First-principles data

crystal	space group	system	theory	remark	result
Pd₂GeO₆	Pnnm, #58	-	DFT-r2SCAN	-	elastic stiffness constant C44 131 GPa; elastic stiffness constant C55 84.4 GPa; elastic stiffness constant C66 106 GPa
UPu₃P₄	Pm3̄m, #221	-	DFT-r2SCAN	-	3p-projected electron count per P site in the occupied bands 3.5; centroid of the occupied P 3p PDOS (EF = 0) -2.46 eV
Rb₂KPuF₆	P2₁/c, #14	-	r²SCAN+U	-	magnetic moment at the Pu site 4.37 μB
Ba₂Pd₆Sb	C2/m, #12	-	DFT-r2SCAN	-	ε1 at 633 nm 0.76; imaginary dielectric function ε2(633 nm) 13
Sr2Cu2O5	Pbam	neutral O vacancy, site 4h at 0.01 0.73 0.5, O-rich	DFT-r2SCAN	-	formation enthalpy 0.45 eV
Hf₂NbSe₃Te₃	P3m1, #156	(0001) biaxial strain, ε = +2%	r²SCAN+rVV10	doubtful	elastic strain energy 7.504 meV per atom
Ba₂CdBi₂	Cmc2₁, #36	(100) facet, film 5.0 angstroms in thickness	DFT-PBEsol	-	VBM depth below vacuum 2.78 eV
K₂Ce(PO₄)₂	I4₁/amd, #141	-	DFT-r2SCAN	-	Vzz(K) -4.07 ×10²¹ V/m²; K-site field-gradient asymmetry parameter 0.76; K NQCC (absolute value) 5.94 MHz; highest ν_NQR(K) 3.24 MHz; Vzz(Ce) 14.6 ×10²¹ V/m²; Ce-site field-gradient asymmetry parameter 0.00